DFT results

formula, symmetry, theory, energy spacing of the two uppermost valence bands [eV]
Y₄Te₄O₂₆S₄, No. 2, r²SCAN, 0.01
C4H6N11NaO2, C2/c, r2SCAN+rVV10, 0.69
monoclinic PdSe₂, -, r²SCAN, 0.31
ThSrNa₂Se₄, No. 10, r2SCAN+rVV10, 0.01
Mo₃Rb₂O₁₀, No. 15, r²SCAN, 0.00
IrNaCs₂H₆, No. 164, r²SCAN, 0.00
V₂TiBaO₈, No. 12, r²SCAN, 0.13
TlSeS, C2, r2SCAN+rVV10, 0.63
Sr2HgI4, R-3m, r2SCAN+rVV10, 0.71
C₈H₆Cl₂LiN₂O₅, No. 2, r2SCAN+rVV10, 0.92
KCaBeF5, C2/c, r²SCAN, 0.00
AuCa₂N, No. 166, r²SCAN, 0.00